Calculated properties

Calculations on YInCu2Te4 (yttrium indium copper telluride) (P2/m, #10) with PET-OMat-S (machine-learned potential) yield a lowest optical phonon at the zone centre (negative if imaginary) of 34.84 cm⁻¹.
With r2SCAN+rVV10, we obtain for Rb2LiAlAs2 (rubidium lithium aluminum arsenide) (Ibam, #72) an electron density of states mass of 0.20 m_e, an effective density of conduction states at 300 K of 2.2e+18 per cm³, a distance to the next conduction band of 0.29 eV, a hole mass of 1.9 m_e, a hole density of states mass of 3.8 m_e and an effective density of valence states at 300 K of 1.9e+20 per cm³.
With DFT (r2SCAN), we obtain for VMoP2 (vanadium molybdenum phosphide) (Imm2, #44) a reflectance (450 nm) of 44 %, a reflectance (550 nm) of 53 %, a reflectance (633 nm) of 52 % and a reflectance (650 nm) of 52 %.
Calculations on Y3ScC2Te2 (P3m1, #156) with DFT (r2SCAN) yield a plasma frequency of 1.73 eV, a rms Fermi velocity of 4.54 ×10⁵ m/s, a resistivity times mean free path of 79.4 ×10⁻¹⁶ Ω m², a lowest plasma frequency of 1.10 eV, a highest plasma frequency of 1.97 eV and a resistivity times mean free path along best axis of 62.4 ×10⁻¹⁶ Ω m².
With DFT (r2SCAN), we obtain for the Ag-Au compound AgAu2 (I4_1/amd, #141) an interband ε2 (0.5 eV) of 66, an interband ε2 (0.75 eV) of 25, an interband ε2 (1 eV) of 9.0, an interband ε2 (1.25 eV) of 4.4, an interband ε2 (1.5 eV) of 2.6 and an interband ε2 (2 eV) of 1.2.
Calculations on FeCrO2F2 (Pmm2, #25) with hybrid DFT (HSE06) yield a calculated least direct gap of 3.29 eV.
Calculations on InPSeS3 (P1) (at 300 K) with r2SCAN+rVV10 yield a lattice thermal conductivity within one 100 nm grain (a) of 1.7 W/(m K), a lattice thermal conductivity within one 100 nm grain (b) of 1.8 W/(m K) and a lattice thermal conductivity within one 100 nm grain (c) of 1.9 W/(m K).
Calculations on NaCoAsCl6 (P312, #149) with hybrid DFT (HSE06) yield a sizes of the largest moments within atomic spheres (Co) of 2.69 μB.
Calculations on β-LiAsSe2 with DFT (r2SCAN) (remark: signs depend on the cell's orientation) yield a piezoelectric strain coefficient (d31) of 5.4 pC/N, a piezoelectric strain coefficient (d32) of 0.2 pC/N, a piezoelectric strain coefficient (d33) of -12.3 pC/N and a piezoelectric strain coefficient (d35) of -13.2 pC/N.
Calculations on In on Ti's site in amorphous TiO2 (mean over sites) with hybrid DFT (HSE06) (remark: this method failed its lab check; a learned potential made the glass; the carrier often lies away from the defect) yield a transition level above valence band (-1/-2) of 3.60 eV, a transition level below conduction band (-1/-2) of 0.64 eV, a transition level above valence band (-2/-3) of 3.80 eV, a transition level below conduction band (-2/-3) of 0.44 eV, a transition level above valence band (-1/-3) of 3.70 eV and a transition level below conduction band (-1/-3) of 0.54 eV.
With r2SCAN with HSE06 band edges, we obtain for a Rb-on-Li antisite defect in HfLiRbS₃ (No. 63) (at the defect's most favorable μ limit) (remark: further charges may be stable) a formation energy with Fermi level in mid gap of 3.54 eV.
With DFT (r2SCAN), we obtain for Ni4SiB (Pnma) a unscreened plasma energy of free electrons of 3.96 eV, a least unscreened plasma energy over polarisations of 3.22 eV, a lowest plasmon of 16.82 eV, a sunlight absorbed by an opaque piece of 45 %, a daylight through a 10 nm film of 26 % and a width of hyperbolic range of 0.00 eV.
Calculations on the Co-Ni-Pt-Ga compound Co4NiPtGa6 (I4/mmm, #139) (under an applied pressure of 5 GPa) with DFT (PBEsol) (remark: without LO-TO splitting) yield a highest zone-center phonon frequency of 299 cm⁻¹.
Calculations on Pr_Sr in Sr2GaNbO6 (strontium gallium niobium oxide) (I4/m, #87) (at the defect's most favorable μ limit) with r2SCAN with HSE06 band edges (remark: further charges may be stable) yield a formation energy with Fermi level at valence band top (charge +1) of -3.38 eV.
With r2SCAN+U, we obtain for Cs2NaCeBr6 double perovskite a nearest neighbours (Na–Br) of 2.88 Å, a nearest neighbours (Ce–Br) of 2.89 Å and a nearest neighbours (Cs–Br) of 4.08 Å.
With DFT (r2SCAN), we obtain for the Y-Zr-Zn compound YZr4Zn5 (P4/mmm, #123) a mean Bader charge (Y) of 1.41 e, a mean Bader charge (Zr) of 1.10 e and a mean Bader charge (Zn) of -1.16 e.